(NO2)TaF6 (Cmmm); r2SCAN+rVV10; unit cell volume (20 atoms) 260.4 Å³
LiNbIrIn (F-43m); HSE12; unit cell volume (Z = 4) 249.0 Å³
NaH (sodium hydride) (Fm-3m); DFT (PBEsol); unit-cell volume 110.0 Å³; number of atoms in the cell 8
cubic perovskite BaNbO3; DFT (PBEsol); unit cell volume (5 atoms) 67.51 Å³
SnSi5 (P2/m); DFT (r2SCAN); conventional cell volume 266.2 Å³; number of atoms in the cell 12; volume per atom 22.18 Å³
Mg5Se2Te3 (I-4m2); DFT (r2SCAN); unit cell volume 611.6 Å³; number of formula units Z 2
YPd2In (Fm-3m); PET-OMAD-S (machine-learned potential); volume of the unit cell (16 atoms) 299.1 Å³
V3PtN (Pmmm); r2SCAN+SOC; conventional cell volume 59.52 Å³; number of formula units Z 1
PtSbAs (P213); DFT (r2SCAN); unit cell volume 245.4 Å³; number of atoms in the cell 12
Na2PO3 (C2/m); DFT (r2SCAN); volume of the conventional unit cell 313.0 Å³; number of formula units Z 4; volume per atom 13.04 Å³
CuP2O6 (copper metaphosphate) (C2/c); DFT (r2SCAN); unit cell volume (Z = 4) 407.2 Å³; volume per atom 11.31 Å³
Hg2SeTe (P3m1); Stillinger-Weber (force field); conventional cell volume (4 atoms) 123.4 Å³
Y3Ag4AsS8 (R-3m); DFT (r2SCAN); volume of the conventional unit cell (hexagonal axes, 48 atoms) 1003 Å³
Tl3AsO4 (thallium(I) arsenate) (P63); r2SCAN+rVV10; unit cell volume 314.9 Å³; number of formula units Z 2
RbBi2 (Fd-3m); LAK; cell volume (24 atoms) 951.8 Å³
Rb2LiScF6 (Fm-3m); DFT (PBEsol); unit cell volume (40 atoms) 571.0 Å³
Cs8O (Fm-3m); DFT (r2SCAN); unit cell volume 3357 Å³; number of formula units Z 4; volume per atom 93.25 Å³
WZnAl2 (Pmm2); PET-OMAD-S (machine-learned potential); conventional cell volume (Z = 1) 59.58 Å³
MgHgZn2Se4 (I-42m); hybrid DFT (HSE06); unit-cell volume 405.9 Å³; number of formula units Z 2
IrTeCl (P63mc); r2SCAN+D4; volume of the conventional unit cell (Z = 2) 144.0 Å³
Ti6Fe7 (R-3); DFT (r2SCAN); volume of the unit cell (hexagonal axes) 985.9 Å³; number of atoms in the cell 78
InGa2Al2AsP4 (Cm); GFN1-xTB (tight binding); unit-cell volume 452.3 Å³; number of atoms in the cell 20
La6CoIn2 (C2/m); DFT (r2SCAN); volume of the unit cell (Z = 2) 572.6 Å³
Sc9Al3SO2 (P-3m1); DFT (r2SCAN); volume of the conventional unit cell (Z = 1) 273.2 Å³; volume per atom 18.21 Å³
Ta3Nb5Pt2 (Amm2); PET-MAD-S 1.6 (machine-learned potential); cell volume (20 atoms) 349.2 Å³; volume per atom 17.46 Å³
Mn3CoIn4 (P4/mmm); SOGGA; cell volume (8 atoms) 126.3 Å³
Zn5S3Te2 (R3m); PET-OMat-S (machine-learned potential); volume of the conventional unit cell (hexagonal axes) 714.5 Å³; number of formula units Z 3; volume per atom 23.82 Å³
Cs2KRbAg2Sb2 (Pm); r2SCANh; conventional cell volume 316.6 Å³; number of formula units Z 1; volume per atom 39.57 Å³
Cd2SiGeAs4 (I-4); DFT (r2SCAN); cell volume V 394.4 Å³; number of formula units Z 2
BaAg2O2 (I41/amd); DFT (r2SCAN); conventional cell volume (Z = 4) 371.4 Å³
YGaO2S (P4mm); rev-vdW-DF2; volume of the conventional unit cell (5 atoms) 77.61 Å³
La3CoGa3Sn2 (P-62m); DFT (r2SCAN); unit cell volume 220.6 Å³; number of formula units Z 1; volume per atom 24.51 Å³